compound & symmetry & functional & result \\
\hline
FeSeS & Pmn2$_1$, No. 31 & r2SCAN & hole mass (along b) 0.64 m_e; hole mass (along c) 1.4 m_e; hole mass (along a) 1.5 m_e \\
C$_6$H$_{14}$Cl$_2$N$_2$O$_2$Zn & P$\bar{1}$, No. 2 & r²SCAN+rVV10 & hole mass (at 20° from the normal to the ab plane) 9.1 m_e; hole mass (at 20° from [1−10]) 33 m_e \\
RbBa$_3$SbO$_6$ & R$\bar{3}$c, No. 167 & r2SCAN & hole mass (in the ab plane) 5.5 m_e; hole mass (along c) 12 m_e \\
calcium zinc titanium oxide CaZn$_2$Ti$_2$O$_7$ & Imm2, No. 44 & r2SCAN & hole mass (along a) 2.1 m_e; hole mass (along b) 18 m_e; hole mass (along c) 32 m_e \\
strontium ruthenium oxide SrRu$_2$O$_6$ & P6$_3$/mcm, No. 193 & r2SCAN & hole mass (in the ab plane) 1.2 m_e; hole mass (along c) 28 m_e \\
NiMn(PO4)2 & R3 & r²SCAN+U & hole mass (in the ab plane) 14 m_e; hole mass (along c) 31 m_e \\
Ag5VS4F2 & Amm2 & r2SCAN & hole mass (along a) 0.67 m_e; hole mass (along c) 1.1 m_e; hole mass (along b) 1.3 m_e \\
lanthanum manganese osmium oxide La$_5$MnOs$_3$O$_{16}$ & P$\bar{1}$, No. 2 & r²SCAN+U & hole mass (at 6° from b) 4.2 m_e; hole mass (at 6° from a) 11 m_e \\